Computed values

When tetragonal La2MgIr4As3 (P-4m2, #115) is calculated with r2SCAN, the electrons per atom (filled shells, As 4s) is 1.5, the band centre from the Fermi level (filled shells, As 4s) is -12.36 eV, the electrons per atom (filled shells, As 4p) is 3.5 and the band centre from the Fermi level (filled shells, As 4p) is -4.91 eV.

When orthorhombic La11Mg9Ni4 (Cmmm, #65) is calculated with r2SCAN, the electrons per atom (filled shells, La 5d) is 2.7, the band centre from the Fermi level (filled shells, La 5d) is -1.40 eV, the electrons per atom (filled shells, La 4f) is 0.1, the band centre from the Fermi level (filled shells, La 4f) is -1.05 eV, the electrons per atom (filled shells, Ni 3d) is 8.9 and the band centre from the Fermi level (filled shells, Ni 3d) is -1.78 eV.

We ran r²SCAN+rVV10 on monoclinic TlIn5Se7 (P21/m, #11) and found that its electrons per atom (filled shells, Tl 6s) is 1.9, its band centre from the valence band top (filled shells, Tl 6s) is -4.56 eV, its electrons per atom (filled shells, Tl 6p) is 1.0, its electrons per atom (filled shells, In 5s) is 1.0, its band centre from the valence band top (filled shells, In 5s) is -5.77 eV and its electrons per atom (filled shells, In 5p) is 1.6.

When monoclinic La2Ga2Al (C2/m, #12) is calculated with r2SCAN, the electrons per atom (filled shells, Ga 4p) is 2.2, the band centre from the Fermi level (filled shells, Ga 4p) is -1.92 eV, the electrons per atom (filled shells, Al 3p) is 2.0 and the band centre from the Fermi level (filled shells, Al 3p) is -2.86 eV.

We ran r2SCAN on orthorhombic TiAu4 (Immm, #71) and found that its electrons per atom (filled shells, Ti 3d) is 2.9, its band centre from the Fermi level (filled shells, Ti 3d) is -2.12 eV, its electrons per atom (filled shells, Au 5d) is 9.7 and its band centre from the Fermi level (filled shells, Au 5d) is -4.79 eV.

When orthorhombic CsK2PbCl5 (Immm, #71) is calculated with r²SCAN+rVV10, the electrons per atom (filled shells, Cs 5p) is 6.0, the band centre from the valence band top (filled shells, Cs 5p) is -7.80 eV, the electrons per atom (filled shells, K 3p) is 6.0, the band centre from the valence band top (filled shells, K 3p) is -12.70 eV, the electrons per atom (filled shells, Pb 6s) is 1.9 and the band centre from the valence band top (filled shells, Pb 6s) is -6.09 eV.

We ran r2SCAN on tetragonal Rb3Pa2H2O5 (I4/mmm, #139) and found that its electrons per atom (filled shells, Rb 4p) is 5.9, its band centre from the Fermi level (filled shells, Rb 4p) is -13.05 eV, its electrons per atom (filled shells, Pa 6d) is 1.6, its band centre from the Fermi level (filled shells, Pa 6d) is -5.83 eV, its electrons per atom (filled shells, Pa 5f) is 1.7 and its band centre from the Fermi level (filled shells, Pa 5f) is -3.33 eV.

When tetragonal BaNd2FeS5 (I4/mcm, #140) is calculated with r2SCAN, the electrons per atom (filled shells, Ba 5p) is 6.0, the band centre from the valence band top (filled shells, Ba 5p) is -13.48 eV, the electrons per atom (filled shells, Nd 5d) is 1.9, the electrons per atom (filled shells, Fe 3d) is 6.4, the band centre from the valence band top (filled shells, Fe 3d) is -3.68 eV and the electrons per atom (filled shells, S 3p) is 4.9.

We ran r2SCAN on Ca2MgZn3In4 (P-4m2) and found that its electrons per atom (filled shells, Zn 3d) is 10, its band centre from the Fermi level (filled shells, Zn 3d) is -7.49 eV, its electrons per atom (filled shells, In 5s) is 1.4, its band centre from the Fermi level (filled shells, In 5s) is -5.67 eV, its electrons per atom (filled shells, In 5p) is 3.1 and its band centre from the Fermi level (filled shells, In 5p) is -2.34 eV.

We ran r²SCAN+rVV10 on orthorhombic Nb2Se2IBr (Imm2, #44) and found that its electrons per atom (filled shells, Br 4p) is 5.3 and its band centre from the valence band top (filled shells, Br 4p) is -4.16 eV.

We ran r²SCAN+U on Zn2NpO2(PO4)2 (C2/m) and found that its electrons per atom (filled shells, P 3p) is 1.0, its band centre from the valence band top (filled shells, P 3p) is -5.18 eV, its electrons per atom (filled shells, O 2p) is 4.9 and its band centre from the valence band top (filled shells, O 2p) is -2.98 eV.

When hexagonal NbRhGe (P-6m2, #187) is calculated with r2SCAN, the electrons per atom (filled shells, Nb 4d) is 4.2, the band centre from the Fermi level (filled shells, Nb 4d) is -2.75 eV, the electrons per atom (filled shells, Rh 4d) is 8.3, the band centre from the Fermi level (filled shells, Rh 4d) is -3.29 eV, the electrons per atom (filled shells, Ge 4s) is 1.3 and the band centre from the Fermi level (filled shells, Ge 4s) is -9.58 eV.